Crystal & Space group & Method & Remark & Result \\
\hline
intermetallic Ir4Rh6Ni3Pt & P1, No. 1 & PET-OMat-S (machine-learned potential) & - & unit cell volume 191.4 Å³; number of atoms in the cell 14 \\
lanthanum gallium cobalt oxide (La2GaCoO6) & R-3, No. 148 & DFT (PBEsol) & - & unit cell volume (hexagonal axes) 335.2 Å³; number of formula units Z 3 \\
SnSi5C6 & Cm, No. 8 & PET-OMAD-S (machine-learned potential) & - & unit cell volume 268.8 Å³; number of formula units Z 2 \\
intermetallic LaAu & Pnma, No. 62 & vdW-DF2 & - & unit cell volume 245.7 Å³; number of atoms in the cell 8; volume per atom 30.71 Å³ \\
cadmium copper tungsten oxide (CdCuW2O8) & P2, No. 3 & DFT (PBE) & - & unit cell volume (Z = 1) 147.7 Å³ \\
tantalum molybdenum rhenium sulfide (TaMo2ReS8) & P2/m, No. 10 & rev-vdW-DF2 & - & unit cell volume (12 atoms) 213.8 Å³ \\
Y2Sc2Ge2O & I4/mmm & DFT (r2SCAN) & - & unit cell volume (Z = 2) 277.5 Å³ \\
lead americium iodide (PbAm3I8) & P3m1, No. 156 & r²SCAN+rVV10 & - & unit cell volume 509.6 Å³; number of formula units Z 1; volume per atom 42.47 Å³ \\
intermetallic CuIrRu8Ni6 & C2/m, No. 12 & DFT (r2SCAN) & - & unit cell volume (Z = 2) 399.4 Å³ \\
strontium molybdenum tungsten sulfide (SrMo4W2S8) & P-1, No. 2 & MACE-MPA-0 (machine-learned potential) & - & unit cell volume 288.5 Å³; number of atoms in the cell 15 \\
Sc2GeO5 & Pnnm & hybrid DFT (HSE06) & - & unit cell volume (Z = 4) 457.6 Å³ \\
intermetallic W2RuCuAl8 & P312, No. 149 & DFT (r2SCAN) & - & unit cell volume 175.8 Å³; number of formula units Z 1 \\
ZnGa2Se3S & P1 & DFT (r2SCAN) & - & unit cell volume (7 atoms) 163.7 Å³; volume per atom 23.39 Å³ \\
AuCu3-type ThSn3 & - & rSCAN & - & unit cell volume 106.6 Å³; number of formula units Z 1 \\
intermetallic Fe5Co4Pt2Ni3 & P4mm, No. 99 & SevenNet-l3i5 (machine-learned potential) & doubtful: it relaxed to a cell whose proportions differ from the given one's by over 8% & unit cell volume (14 atoms) 166.5 Å³ \\
lead calcium hafnium oxide (PbCaHf2O6) & P4/mmm, No. 123 & DFT (r2SCAN) & - & unit cell volume (10 atoms) 138.5 Å³; volume per atom 13.85 Å³ \\